Computed values

According to r2SCAN, AuMo2Ti3 (P4/mmm) has a states at Fermi level with spin-orbit coupling of 0.91 per eV per atom.

According to r2SCAN, SnGa3Au4Sr2 (P-4m2) has a states at Fermi level with spin-orbit coupling of 0.39 per eV per atom.

At the r2SCAN+rVV10 level, Ba3AsI2 (C2/m) shows a states at Fermi level with spin-orbit coupling of 0.40 per eV per atom.

At the r2SCAN level, Ga2ZnAu (P21/m) shows a states at Fermi level with spin-orbit coupling of 0.25 per eV per atom.

At the r2SCAN level, ordered SrZnSn0.5Si0.5 (P-6m2) shows a states at Fermi level with spin-orbit coupling of 0.22 per eV per atom.

According to r2SCAN, Sn2Sc2Y2O (I4/mmm) has a states at Fermi level with spin-orbit coupling of 0.50 per eV per atom.

At the r2SCAN+U level, IrScMnO6 (P-31c) shows a states at Fermi level with spin-orbit coupling of 0.23 per eV per atom.

At the r2SCAN+rVV10 level, Cr2NiTe2 (Ibam) shows a states at Fermi level with spin-orbit coupling of 0.22 per eV per atom.

At the r2SCAN level, Au9Ag3Sr (C2/m) shows a states at Fermi level with spin-orbit coupling of 0.23 per eV per atom.

At the r2SCAN level, ZnBiBa2O6 (Fm-3m) shows a states at Fermi level with spin-orbit coupling of 0.54 per eV per atom.

At the r2SCAN level, Ni2IrZn6 (P-3m1) shows a states at Fermi level with spin-orbit coupling of 0.45 per eV per atom and a cohesive energy with spin-orbit coupling of 2.86 eV/atom.

At the r2SCAN level, Ga5Pt3Si (C2/c) shows a states at Fermi level with spin-orbit coupling of 0.37 per eV per atom.

According to r2SCAN, AuCo2Ta (P4/mmm) has a states at Fermi level with spin-orbit coupling of 0.35 per eV per atom.

At the r2SCAN level, Pt5Ni6Co (Immm) shows a states at Fermi level with spin-orbit coupling of 1.20 per eV per atom and a cohesive energy with spin-orbit coupling of 4.91 eV/atom.

At the r2SCAN level, Zr20Sn13 (P2/m) shows a states at Fermi level with spin-orbit coupling of 0.53 per eV per atom.

At the r2SCAN level, Sr2Ag2Sn (C2/c) shows a states at Fermi level with spin-orbit coupling of 0.16 per eV per atom.